At the r2SCAN+U level, Co1 Np1 O6 Sr2 (P21/c) shows an effective mass of electrons at an angle of 11° to [10−1] of 8.6 mₑ, a me*[010] of 10 mₑ and an effective mass of electrons at an angle of 25° to [101] of 11 mₑ.

At the r2SCAN+rVV10 level, Cd1 K1 Na1 S4 Sn1 (I-4) shows an ab-plane effective electron mass of 0.31 mₑ and an electron m* (∥ c) of 0.35 mₑ.

At the r2SCAN+rVV10 level, Ca1 I1 N1 Sr1 (R3m) shows an ab-plane effective electron mass of 0.51 mₑ and an electron m* (∥ c) of 0.61 mₑ.

At the r2SCAN+rVV10 level, H3 I1 N1 Na1 (P21/m) shows an effective mass of electrons at an angle of 16° to [101] of 0.33 mₑ, a me*[010] of 0.36 mₑ and an effective mass of electrons at an angle of 10° to [10−1] of 0.38 mₑ.